Calculations on Cu2CdSnTe3S (Cm) with r²SCAN+rVV10 yield a phonon entropy at 50 K of 59.2 J/(mol K), a phonon entropy at 100 K of 140.8 J/(mol K), a phonon entropy at 200 K of 256.0 J/(mol K), a phonon entropy at 298 K of 331.2 J/(mol K), a phonon entropy at 600 K of 467.2 J/(mol K) and a phonon entropy at 1000 K of 568.8 J/(mol K).
With r²SCAN+rVV10, we obtain for Zn3Al2Te6 (R3) a phonon entropy at 50 K of 73 J/(mol K), a phonon entropy at 100 K of 178 J/(mol K), a phonon entropy at 200 K of 330 J/(mol K), a phonon entropy at 298 K of 431 J/(mol K), a phonon entropy at 600 K of 617 J/(mol K) and a phonon entropy at 1000 K of 757 J/(mol K).